DFT results

r2SCAN+rVV10 and r2SCAN predicts that Rb2HgSnTe4 (I-42m) has a peak electromechanical coupling k² of the shear thickness mode of 1.9 %, a maximum clamped-film piezoelectric constant e31,f of 0.16 C/m² and a maximum piezoelectric energy-harvesting figure of merit (FOM) of 0.27 GPa.

r2SCAN+U and HSE06 predicts that CaLaCrMoO6 (Pc) has a peak electromechanical coupling k² of the shear thickness mode of 0.2 %, a maximum clamped-film piezoelectric constant e31,f of 0.28 C/m² and a maximum piezoelectric energy-harvesting figure of merit (FOM) of 0.44 GPa.

r2SCAN+rVV10 and r2SCAN predicts that HgIn4P4S (R3m, rhombohedral) has a peak electromechanical coupling k² of the shear thickness mode of 0.3 %, a maximum clamped-film piezoelectric constant e31,f of 0.16 C/m² and a maximum piezoelectric energy-harvesting figure of merit (FOM) of 0.2 GPa.

DFT (r2SCAN) predicts that KYSiS4 (P2_1, monoclinic) has a peak electromechanical coupling k² of the shear thickness mode of 1.0 %, a maximum clamped-film piezoelectric constant e31,f of 0.17 C/m² and a maximum piezoelectric energy-harvesting figure of merit (FOM) of 0.43 GPa.

DFT (r2SCAN) predicts that Ca4HoO(BO3)3 (Cm, monoclinic) has a peak electromechanical coupling k² of the shear thickness mode of 6.6 %, a maximum clamped-film piezoelectric constant e31,f of 0.76 C/m² and a maximum piezoelectric energy-harvesting figure of merit (FOM) of 6.0 GPa.

DFT (r2SCAN) predicts that α-quartz SiO2 (P3_221, trigonal) has a peak electromechanical coupling k² of the shear thickness mode of 1.9 %, a maximum clamped-film piezoelectric constant e31,f of 0.19 C/m² and a maximum piezoelectric energy-harvesting figure of merit (FOM) of 0.9 GPa.

r2SCAN+rVV10 and r2SCAN gives ordered Sn0.75Ge0.25S (Pm, monoclinic) a peak electromechanical coupling k² of the shear thickness mode of 1.5 %, a maximum clamped-film piezoelectric constant e31,f of 0.32 C/m² and a maximum piezoelectric energy-harvesting figure of merit (FOM) of 0.41 GPa.

DFT (r2SCAN) gives CuZn2AlS4 (I-42m, tetragonal) a peak electromechanical coupling k² of the shear thickness mode of 0.7 %, a maximum clamped-film piezoelectric constant e31,f of 0.16 C/m² and a maximum piezoelectric energy-harvesting figure of merit (FOM) of 0.3 GPa.

DFT (r2SCAN) predicts that Cu2CdSiSe4 (I-42m, tetragonal) has a peak electromechanical coupling k² of the shear thickness mode of 0.9 %, a maximum clamped-film piezoelectric constant e31,f of 0.18 C/m² and a maximum piezoelectric energy-harvesting figure of merit (FOM) of 0.34 GPa.

r2SCAN+U and HSE06 predicts that Sr3Co2NbO9 (C2, monoclinic) has a peak electromechanical coupling k² of the shear thickness mode of 23.0 %, a maximum clamped-film piezoelectric constant e31,f of 5.85 C/m² and a maximum piezoelectric energy-harvesting figure of merit (FOM) of 48.2 GPa.

DFT (r2SCAN) predicts that NaSr3Be3(BO3)3F4 (R3m, rhombohedral) has a peak electromechanical coupling k² of the shear thickness mode of 12.4 %, a maximum clamped-film piezoelectric constant e31,f of 1.05 C/m² and a maximum piezoelectric energy-harvesting figure of merit (FOM) of 13.3 GPa.

r2SCAN+U and HSE06 gives ZnMnO2 (Pna2_1, orthorhombic) a peak electromechanical coupling k² of the shear thickness mode of 17.9 %, a maximum clamped-film piezoelectric constant e31,f of 1.32 C/m² and a maximum piezoelectric energy-harvesting figure of merit (FOM) of 20.1 GPa.

DFT (r2SCAN) predicts that MgZrNi2Bi2 (I-42d, tetragonal) has a peak electromechanical coupling k² of the shear thickness mode of 0.0 %, a maximum clamped-film piezoelectric constant e31,f of 0.10 C/m² and a maximum piezoelectric energy-harvesting figure of merit (FOM) of 0.04 GPa.

DFT (r2SCAN) predicts that YNbIr2Sb2 (Pmn2_1, orthorhombic) has a peak electromechanical coupling k² of the shear thickness mode of 0.3 %, a maximum clamped-film piezoelectric constant e31,f of 0.20 C/m² and a maximum piezoelectric energy-harvesting figure of merit (FOM) of 0.21 GPa.

DFT (r2SCAN) predicts that Na3BeAlSi2O8 (P21212) has a peak electromechanical coupling k² of the shear thickness mode of 0.1 %, a maximum clamped-film piezoelectric constant e31,f of 0.07 C/m² and a maximum piezoelectric energy-harvesting figure of merit (FOM) of 0.1 GPa.

r2SCAN+rVV10 and r2SCAN gives In2S3 (I4_1md, tetragonal) a peak electromechanical coupling k² of the shear thickness mode of 3.5 %, a maximum clamped-film piezoelectric constant e31,f of 0.24 C/m² and a maximum piezoelectric energy-harvesting figure of merit (FOM) of 0.98 GPa.

r2SCAN+rVV10 and r2SCAN gives Ag3NbSe2S2 (Cmm2, orthorhombic) a peak electromechanical coupling k² of the shear thickness mode of 0.9 %, a maximum clamped-film piezoelectric constant e31,f of 0.09 C/m² and a maximum piezoelectric energy-harvesting figure of merit (FOM) of 0.14 GPa.

r2SCAN+rVV10 and r2SCAN gives MgCdTe2 (Amm2) a peak electromechanical coupling k² of the shear thickness mode of 0.3 %, a maximum clamped-film piezoelectric constant e31,f of 0.05 C/m² and a maximum piezoelectric energy-harvesting figure of merit (FOM) of 0.04 GPa.

r2SCAN+rVV10 and r2SCAN predicts that Be2(BO3)(OH)·H2O (P1) has a peak electromechanical coupling k² of the shear thickness mode of 7.6 %, a maximum clamped-film piezoelectric constant e31,f of 0.39 C/m² and a maximum piezoelectric energy-harvesting figure of merit (FOM) of 2.8 GPa.

DFT (r2SCAN) gives ZrRhBi (F-43m, cubic) a peak electromechanical coupling k² of the shear thickness mode of 2.8 %, a maximum clamped-film piezoelectric constant e31,f of 0.71 C/m² and a maximum piezoelectric energy-harvesting figure of merit (FOM) of 2.3 GPa.

DFT (r2SCAN) predicts that Ga2Se2S (Cc, monoclinic) has a peak electromechanical coupling k² of the shear thickness mode of 1.0 %, a maximum clamped-film piezoelectric constant e31,f of 0.21 C/m² and a maximum piezoelectric energy-harvesting figure of merit (FOM) of 0.41 GPa.

DFT (r2SCAN) predicts that Nb2NiRuSn2 (I-42d, tetragonal) has a peak electromechanical coupling k² of the shear thickness mode of 5.6 %, a maximum clamped-film piezoelectric constant e31,f of 1.41 C/m² and a maximum piezoelectric energy-harvesting figure of merit (FOM) of 6.2 GPa.

DFT (r2SCAN) predicts that Y2MgS4 (Cmc2_1, orthorhombic) has a peak electromechanical coupling k² of the shear thickness mode of 0.2 %, a maximum clamped-film piezoelectric constant e31,f of 0.31 C/m² and a maximum piezoelectric energy-harvesting figure of merit (FOM) of 0.62 GPa.

r2SCAN+rVV10 and r2SCAN gives Cd2SnSiAs4 (I-4, tetragonal) a peak electromechanical coupling k² of the shear thickness mode of 0.4 %, a maximum clamped-film piezoelectric constant e31,f of 0.15 C/m² and a maximum piezoelectric energy-harvesting figure of merit (FOM) of 0.2 GPa.